r²SCAN+rVV10 predicts that an Au(111)/SnSe(100) (Pnma) junction (remark: this method failed a lab check: work of separation) has a W_sep of 0.913 J/m2.

r²SCAN+U predicts that Ca2MnTa2O8 (C2/c) has a magnetic moment of 0.00 μ_B/atom.

r²SCAN gives V2GaAl2 (C2/c) an average partial charge on vanadium by Bader partitioning of 0.36 e, an average partial charge on gallium by Bader partitioning of -1.02 e and an average partial charge on aluminum by Bader partitioning of 0.15 e.

HSE gives Se on I's site in Ba3S4I2 (C2/c) an E(+/-) - E_VBM of 0.89 eV and an E_CBM - E(+/-) of 2.36 eV.

r²SCAN gives Sc5Mg2 (I4/mmm) a number of 3d electrons per scandium atom in filled states of 1.9 and a centre of gravity of the occupied Sc 3d states with respect to the Fermi energy of -0.92 eV.

r²SCAN predicts that La4Ag3Au (Pm) has a formation energy per atom of -0.43 eV/atom.

LDA gives GeSb2S4 (R-3m) a near-Fermi-level density of states (DOS, window half-width ≈ 0.2 eV) of 0.374 states/eV per atom.

PBEsol+DMFT gives niobium metal (Fd-3m) a largest long-lived d-shell local moment in the paramagnetic state of 0.106 μ_B, a maximum equal-time d-shell moment of 1.770 μ_B and a quasiparticle mass enhancement factor m*/m_b of 1.110.

r²SCAN predicts that Mg5PdCu4 (P4/mmm) has a λ_dip (reflectance) of 660 nm and a reflectance at the dip minimum of 75 %.

r²SCAN gives calcium diazenide (C2/c) a volume per atom of 12.9 Å³/atom.

r²SCAN predicts that Cu5Zn4Al (P4/mmm) has an elastic stiffness constant C11 of 150 GPa, an elastic stiffness constant C12 of 132 GPa, an elastic stiffness constant C13 of 128 GPa, an elastic stiffness constant C33 of 150 GPa, an elastic stiffness constant C44 of 103 GPa and an elastic stiffness constant C66 of 104 GPa.

r²SCAN shifted to the HSE06 gap gives Ba2InRuO6 (Fm-3m) a refractive index extrapolated to infinite wavelength of 2.29, an ε_∞ of 5.25, a n at 589 nm of 2.43, a lowest photon energy with direct absorption coefficient α_dir ≥ 1 μm⁻¹ of 2.95 eV, a calculated absorption threshold measured from the band-gap energy of 0.38 eV and a lowest photon energy with direct absorption coefficient α_dir ≥ 10 μm⁻¹ of 3.07 eV.

GGA-PBEsol gives Y2GaAlN4 (C2/m) (+1% uniaxial strain along [010], other dimensions held) (remark: doubtful) a conduction-band effective mass of 0.36 mₑ.

r²SCAN predicts that Ba2Ag3Au4In (P-4m2) has a D(E_F) of 0.32 per eV per atom.

r²SCAN gives hafnium diphosphide (P4/nmm) a shortest P–P distance of 2.50 Å and a NN Hf–P separation of 2.67 Å.

PBE0 predicts that farringtonite (trimagnesium phosphate) has a formation energy per atom of -2.76 eV/atom. When it is measured, the formation enthalpy is -3.0142 eV/atom (298 K).

r²SCAN+rVV10 gives TlTcH2Br8 (C2/m) a conduction-band effective mass of 3.00 mₑ.

HSE06 + SOC gives holes in BaAg2SnSe3S (P1) an absolute Seebeck coefficient S(T = 900 K) at doping level N = 1e+18 cm⁻³ of 517 μV/K, an absolute Seebeck coefficient S(T = 900 K) at doping level N = 1e+19 cm⁻³ of 326 μV/K and an absolute Seebeck coefficient S(T = 900 K) at doping level N = 1e+20 cm⁻³ of 148 μV/K.

r²SCAN+rVV10 predicts that Ba5OSe4 (I4) has a volume per atom of 33.2 Å³/atom.

r²SCAN shifted to the HSE06 gap predicts that ordered Mg0.5Hg0.5S (R3m) has a n_⊥c (λ = 589 nm) of 2.60 and an index of refraction for c-polarized light (589 nm) of 2.62.

r²SCAN, for the best-conducting or the mean polarisation predicts that Pd3Te2 (Cmcm) (remark: above a zero of ε1 at 2.78 eV that is too damped to count) has an E_pl of the lowest plasmon mode (best-conducting or average polarization) of 16.16 eV.

r²SCAN+rVV10 gives RbCeAgSe3 (Cmcm) an average QTAIM atomic volume of Rb of 27.7 Å3, an average QTAIM atomic volume of Ag of 20.9 Å3, an average QTAIM atomic volume of Ce of 19.4 Å3 and an average QTAIM atomic volume of Se of 34.5 Å3.

r²SCAN + SOC gives Rh(SO4)F (P-1) (remark: The undoped crystal's own electrons and holes change the coefficient by 10 μV/K or more up to 10¹⁸ per cm³ at 900 K, and the second set's often at heavier doping and lower temperature too. Those values hang on the gap, and on giving electrons and holes the same relaxation time. r2SCAN usually makes a gap too narrow. HSE06 gives these bands a gap of 3.23 eV) a 900 K thermoelectric power (TEP) without doping of -397 μV/K.

PET-OMat-S (machine-learned potential) gives Co5RuAl6 (Cmmm) an isotropic shear modulus μ (Hill approximation) of 114.4 GPa, a Young's modulus E in the Hill approximation of 283.5 GPa, a ν_H of 0.239, a longitudinal wave velocity of the polycrystalline aggregate of 7.186 km s⁻¹, a shear sound speed (polycrystalline) of 4.210 km s⁻¹ and an elastic Debye temperature θ_D of 607.8 K.